Computed values

Calculations on Cd2ZnSe2Te (space group Imm2) with DFT-PBE yield a unit cell volume (Z = 2) of 356.1 Å³.
Calculations on ordered MoSe₁.₅Te₀.₅ (space group Pm) with rVV10 yield a cell volume V (6 atoms) of 138.5 Å³.
With vdW-DF-cx, we obtain for alpha-F₂Pb (space group Pnma) a unit cell volume (12 atoms) of 191.9 Å³.
Calculations on RbAlMoI₇ (rubidium aluminum molybdenum iodide) (space group Cmc2₁) with r²SCAN+rVV10 yield a cell volume V (40 atoms) of 1580 Å³ and a volume per atom of 39.50 Å³.
With r²SCAN+rVV10, we obtain for BaHgO2 (space group P21212) a volume of the unit cell of 156.0 Å³ and a number of formula units Z of 2.
With r²SCAN+U, we obtain for Cs₂TlMoF₆ (cesium thallium molybdenum fluoride) (space group Fm-3m) a conventional cell volume of 836.0 Å³, a number of formula units Z of 4 and a volume per atom of 20.90 Å³.
Calculations on β-CSi with DFT-PBEsol yield a cell volume V of 82.72 Å³, a number of formula units Z of 4 and a volume per atom of 10.34 Å³.
Calculations on Ge₂PbSn₃ (space group I-4m2) with mBEEF yield a conventional cell volume of 379.4 Å³ and a number of formula units Z of 2.